compound; method; unit cell volume (Z = 2) [Å³]
romarchite (SnO); r2SCAN+rVV10; 68.63